Task: estimate the r²SCAN result for TaMoRhPt [Pmmm].
Answer: Fermi-level density of states g(EF) in the presence of SOC 0.45 per eV per atom

Task: estimate the r²SCAN result for La2OsPtP2O2 [P-4m2].
Answer: Fermi-level density of states g(EF) in the presence of SOC 0.30 per eV per atom and atomization energy per atom with SOC 6.21 eV atom⁻¹

Task: estimate the r²SCAN result for Sc₂Pt₂Al [Immm].
Answer: Fermi-level density of states g(EF) in the presence of SOC 0.52 per eV per atom and atomization energy per atom with SOC 5.58 eV atom⁻¹

Task: estimate the r²SCAN result for MnIrAl₂ [I4/mmm].
Answer: Fermi-level density of states g(EF) in the presence of SOC 0.34 per eV per atom and atomization energy per atom with SOC 4.90 eV atom⁻¹

Task: estimate the r²SCAN result for Ta₃Nb₂W₄ [C2/m].
Answer: Fermi-level density of states g(EF) in the presence of SOC 0.75 per eV per atom and atomization energy per atom with SOC 7.36 eV atom⁻¹

Task: estimate the r²SCAN result for LaAu₂As₂ [Cmcm].
Answer: Fermi-level density of states g(EF) in the presence of SOC 0.34 per eV per atom

Task: estimate the r²SCAN result for MnPd₃Au₂ [Cmmm].
Answer: Fermi-level density of states g(EF) in the presence of SOC 0.26 per eV per atom

Q: What does r²SCAN give for HfPdZn₁₁ [C2/m]?
A: The Fermi-level density of states g(EF) in the presence of SOC is 0.25 per eV per atom.

Task: estimate the r²SCAN result for MgPdAu6 [P-6m2].
Answer: Fermi-level density of states g(EF) in the presence of SOC 0.36 per eV per atom

Q: What does r²SCAN give for Ca₈Au₂Al [C2/m]?
A: The Fermi-level density of states g(EF) in the presence of SOC is 0.59 per eV per atom.

Q: What does r²SCAN give for Y3Au2 [P4/mbm]?
A: The Fermi-level density of states g(EF) in the presence of SOC is 1.04 per eV per atom.

Q: What does r²SCAN give for MgSc2Hf3N6 [C2/m]?
A: The Fermi-level density of states g(EF) in the presence of SOC is 0.18 per eV per atom and the atomization energy per atom with SOC is 6.67 eV atom⁻¹.

Task: estimate the r²SCAN result for Ca₂InSn [Fm-3m].
Answer: Fermi-level density of states g(EF) in the presence of SOC 0.52 per eV per atom

Q: What does r²SCAN give for Y₂Pt₃AuGa₄ [P-4m2]?
A: The Fermi-level density of states g(EF) in the presence of SOC is 0.50 per eV per atom.

Q: What does r²SCAN give for Sr₃Au₂Al₇ [R-3m]?
A: The Fermi-level density of states g(EF) in the presence of SOC is 0.42 per eV per atom.

Task: estimate the r2SCAN+rVV10 result for Au₂SnTe₃ [P-3m1].
Answer: Fermi-level density of states g(EF) in the presence of SOC 0.40 per eV per atom